Simulation summary

Formula  Symmetry  Case  Theory  Longest distance from B to its first shell of neighbours [Å]  Strain normal to the (001) plane [%]
SrIr2B2  Fddd  +1.5% (001) biaxial strain  r2SCAN  2.172  -1.542